Computed values

Ba2PtGa (R3m)
functional: r²SCAN+rVV10
mean Bader basin volume V_Bader of Ba: 46.7 Å3
mean Bader basin volume V_Bader of Pt: 32.4 Å3
mean Bader basin volume V_Bader of Ga: 23.5 Å3